[PBE] Cs2 F6 Pt1 in P-3m1, #164: net magnetic moment = 0.00 μB/formula unit
[r2SCAN+rVV10] Br3 Ge1 Rb1 in Pna2_1, #33: total spin moment = 0.00 μB/formula unit
[PBEsol] B2 C2 Dy1 in P4/mbm, #127 (remark: 4f moments left out): total magnetic moment per formula unit = 0.00 μB
[r²SCAN] L10 FePt: net moment = 3.56 μB/formula unit
[LDA] L21 Pd2TiSn: total spin moment = 0.00 μB/formula unit
[r²SCAN] Al1 B2 Mo1 W1 in Cmcm, #63: total magnetic moment = 0.00 μB/formula unit
[r²SCAN] N2 Nb1 Sc1 in P6_3/mmc, #194: net magnetic moment = 0.00 μB per formula unit
[r²SCAN] RhPt4 in I4/m: total magnetic moment = 2.4 μB/formula unit
[revPBE] C14 ScMn2: magnetic moment per formula unit = 0.25 μB
[r2SCAN+rVV10] Pt2PbBi in P-6m2: net moment = 0.00 μB/formula unit
[r2SCAN+rVV10] Be1 O1 in P6_3/mmc, #194: total magnetic moment = 0.00 μB per formula unit
[r2SCAN+rVV10] H1 N1 Th1 in Pnma, #62: net magnetic moment = 0.00 μB per formula unit